Computed values

Formula, Space group, System, Functional, Remark, Result
IrNiCs₂O₆, "P3̄m1, #164", -, r2SCAN+U, -, volume 17.6 Å3/atom
ErCl3, C2/m, -, r2SCAN and r2SCAN+rVV10, -, static ε_r 5.4
CuGa₂ in contact with GaAs(001), -, -, DFT (r2SCAN), -, interfacial energy γ 0.80 J/m²
naldrettite (Pd₂Sb), -, free carriers (electrons), r2SCAN+SOC, "The undoped crystal's own electrons and holes change the coefficient by 10 μV/K or more up to 10²¹ per cm³ at 300 K, up to 10²¹ at 600 K and up to 10²¹ at 900 K, and the second set's often at heavier doping and lower temperature too. Those values, of which some even have their sign reversed, hang on the overlap, and on giving electrons and holes the same relaxation time. HSE06 gives these bands no gap", thermoelectric power at 300 K and a carrier density of 1e+18 cm⁻³ -2 uV/K; thermoelectric power at 300 K and a carrier density of 1e+19 cm⁻³ -2 uV/K; thermoelectric power at 300 K and a carrier density of 1e+20 cm⁻³ -2 uV/K; thermoelectric power at 300 K and a carrier density of 1e+21 cm⁻³ 0 uV/K
CuAu-ordered Ga₀.₅Al₀.₅As, -, v_As, DD-RSH-CAM, further charges may be stable, (-/2-) double acceptor level above the valence band 1.72 eV; (-/2-) double acceptor level below the conduction band 0.29 eV; (2-/3-) triple acceptor level above the valence band 1.91 eV; (2-/3-) triple acceptor level below the conduction band 0.10 eV
TiLiO₂, "I4₁/amd, #141", "bands: r2scan, kelvin: 600", "r2SCAN+DMFT on the frontier bands at 600 K, paramagnetic", -, band gap in the paramagnetic state (frontier-band DMFT) 0.0 eV; long-lived local moment along one axis from paramagnetic DMFT on the frontier bands 0.2 μ_B
CuBiBa₂O₆, "I4/mmm, #139", -, DFT (r2SCAN), -, imaginary part of the dielectric constant due to interband transitions at 3 eV 3.8; imaginary part of the dielectric constant due to interband transitions at 5 eV 1.5
Au2Sn2O3, P-1, -, r2SCAN+rVV10, -, crystal density 10.96 g/cm³; formation energy ΔE_cp relative to the most competing phases 41 meV per atom; cohesive energy 4.53 eV atom⁻¹; density of states at the Fermi energy 0.12 per eV per atom
TaCo2Al, Fm-3m, "W substituting for Co, 1 in 16", DFT (r2SCAN), -, unit cell dimension a 5.953 Å; ⟨d⟩ from the doped site to its 8 NNs 2.622 Å; relative change in volume per atom 1.642 %
La₂NBr₂F, "Ibam, #72", O_F, r2SCAN with HSE06 band edges, further charges may be stable, (0/-) acceptor level above the valence band 0.81 eV; (0/-) acceptor level below the conduction band 2.96 eV
orthorhombic zinc silicon nitride, -, N 1s photoelectron line, hybrid DFT (HSE06), -, binding energy with respect to the top of the valence band 394.47 eV
Cd₆S₂SeTe₃, "P3m1, #156", -, hybrid DFT (HSE06), -, volume 30.8 Å3/atom